MoTiN₂ (P4/mmm, #123) was studied in LDA, where its unit cell volume (4 atoms) equals 37.58 Å³ and its volume per atom equals 9.394 Å³.
Rb2UBr6 (Fm-3m) was studied in r²SCAN, where its unit cell volume equals 1334 Å³ and its number of formula units Z equals 4.
In₂Te (P3̄m1, #164) was studied in BEEF-vdW, where its unit cell volume equals 106.6 Å³ and its number of formula units Z equals 1.
Pt4CuAl10 (I4/mmm) was studied in SevenNet-l3i5 (machine-learned potential), where its cell volume (30 atoms) equals 517.9 Å³ and its volume per atom equals 17.26 Å³.
TiNbCuAl3 (R3m) was studied in HSE06, where its unit cell volume (hexagonal axes, 18 atoms) equals 271.0 Å³.
Ta3Ni2 (I4/mmm) was studied in PBEsol, where its volume of the unit cell equals 148.1 Å³ and its number of atoms in the cell equals 10.
Al₄N₂PSb (Amm2, #38) was studied in WC, where its cell volume equals 258.7 Å³ and its number of atoms in the cell equals 16.
YAl2N3 (P-3m1) was studied in MACE-MPA-0 (machine-learned potential), where its conventional cell volume (6 atoms) equals 63.20 Å³.
Within r²SCAN, Li5SeS2 (C2/m) is found to have a cell volume of 541.8 Å³ and a number of atoms in the cell of 32.
Within B3LYP, LaAgMo₂O₈ (I4̄, #82) is found to have a unit cell volume (24 atoms) of 352.3 Å³.
LaFeRhSi₂ (F222, #22) was studied in r²SCAN, where its cell volume equals 339.9 Å³ and its number of formula units Z equals 4.
Bi3SbTe6 (Cm) was studied in MACE-MPA-0+D3(BJ) (machine-learned potential), where its volume of the conventional unit cell equals 667.1 Å³ and its number of formula units Z equals 2.